Calculated properties

Task: estimate the r²SCAN result for Sc6Ru5Sn in Immm.
Answer: energy above hull 0.0 meV/atom, cohesive energy 5.54 eV/atom, states at Fermi level 0.31 per eV per atom, unenhanced Sommerfeld coefficient 8.8 mJ/(mol K²), density 7.21 g/cm³ and formation energy with spin-orbit coupling -0.630 eV/atom

Task: estimate the r²SCAN result for LaCo2B2 in #139.
Answer: energy above hull 0.0 meV/atom, cohesive energy 5.59 eV/atom, states at Fermi level 0.40 per eV per atom, unenhanced Sommerfeld coefficient 4.75 mJ/(mol K²) and density 7.01 g/cm³

Q: What does r²SCAN give for La4NiPt3 in #25?
A: The energy above hull is 6 meV/atom, the cohesive energy is 5.69 eV/atom, the states at Fermi level is 0.74 per eV per atom, the unenhanced Sommerfeld coefficient is 14.00 mJ/(mol K²), the density is 10.06 g/cm³ and the formation energy with spin-orbit coupling is -0.989 eV/atom.

Q: What does PBEsol+DMFT give for Ta2RuAl3 in #166?
A: The electronic heat capacity coefficient γ is 11.448 mJ/(mol K²).

Task: estimate the r²SCAN result for Pd6ZnIn in #123.
Answer: energy above hull 56 meV/atom, cohesive energy 3.94 eV/atom, states at Fermi level 0.90 per eV per atom, unenhanced Sommerfeld coefficient 16.96 mJ/(mol K²) and density 11.13 g/cm³

Task: estimate the r²SCAN result for PX-phase PbTiO3.
Answer: isochoric heat capacity (50 K) 23.5 J/(mol K), isochoric heat capacity (100 K) 48.5 J/(mol K), isochoric heat capacity (200 K) 82.0 J/(mol K), isochoric heat capacity (298 K) 99.5 J/(mol K), isochoric heat capacity (600 K) 116.5 J/(mol K) and isochoric heat capacity (1000 K) 121.5 J/(mol K)
In the lab, PbTiO3 (P4mm) shows a heat capacity of 104.4 J/(mol K) (298 K).

Q: What does r²SCAN give for MnCoCuZn in #216?
A: The energy above hull is 73 meV/atom, the cohesive energy is 3.41 eV/atom, the states at Fermi level is 0.28 per eV per atom, the unenhanced Sommerfeld coefficient is 2.60 mJ/(mol K²) and the density is 8.19 g/cm³.

Q: What does r²SCAN give for Nb3Ir5 in #65?
A: The energy above hull is 58 meV/atom, the cohesive energy is 7.44 eV/atom, the states at Fermi level is 0.62 per eV per atom, the unenhanced Sommerfeld coefficient is 11.68 mJ/(mol K²), the density is 16.68 g/cm³ and the formation energy with spin-orbit coupling is -0.576 eV/atom.